DFT results

B32 LiIn
functional: PBE+D3
G$_{iso}$: 13.1 GPa
tensile modulus (isotropic): 35.5 GPa
Poisson's ratio (polycrystalline average): 0.352
elastic stiffness coefficient c$_{11}$: 43.2 GPa
elastic stiffness coefficient c$_{12}$: 38.2 GPa
elastic stiffness coefficient c$_{13}$: 38.2 GPa
experiment: C11 = 55.89 GPa (single crystal, 293 K, ultrasonic), C12 = 41.69 GPa (single crystal, 293 K, ultrasonic)

V$_{5}$Se$_{4}$S$_{4}$ (C2/m, No. 12)
functional: r2SCAN with spin–orbit coupling
magnetocrystalline anisotropy constant: 0.082 MJ/m³
spin magnetization μ₀M: 0.43 T

Ag5Zn7 (C2/m)
functional: DFT (r2SCAN)
unscreened Drude ħω_p: 7.73 eV
minimum unscreened plasma energy over polarizations: 7.54 eV
lowest plasmon energy: 9.34 eV
−ε$_{1}$/ε$_{2}$ at 633 nm: 1.0
solar-weighted absorptance of an optically thick sample: 18 %
visible light transmission (VLT) through a 10 nm film: 23 %

AgMg2InS4 (I-42m), Li on Mg's site, in the growth that favours it most
functional: r2SCAN with HSE06 band edges
remark: further charges may be stable
formation energy (charge +1, Fermi level at VBM): 1.26 eV
formation energy (charge 0, Fermi level at VBM): 0.98 eV
formation energy (charge -1, Fermi level at VBM): 1.78 eV

alpha-alumina, C–vacancy complex (C$_{Al}$–V$_{O}$)
functional: hybrid DFT (HSE06)
remark: a lower state of C_Al–v_O(+4) may be missing; C_Al–v_O(+4) may not be converged; C_Al–v_O can rearrange into a lower defect; shallow levels aren't counted
q$_{max}$ (most positive stable charge): 4 e

ScSbTe$_{3}$ (Fddd, No. 70), temperature: 600, bands: hse06, carriers: holes, doping: 19
functional: r2SCAN's bands fitted to HSE06's (with spin-orbit coupling)
band gap used in the calculation (HSE06 with spin-orbit coupling): 0.80 eV

HfZr$_{2}$N$_{4}$ (Cmcm, No. 63)
functional: DFT (r2SCAN)
m*$_{h}$,∥c: 0.37 m₀
hole effective mass along b: 2.1 m₀
a-axis hole effective mass: 2.7 m₀

TaRhNi4 (F-43m), +1.5% biaxial strain in the (001) plane, other dimensions held
functional: SevenNet-0 (machine-learned potential)
remark: without LO-TO splitting
highest optical phonon frequency at Γ: 393 1/cm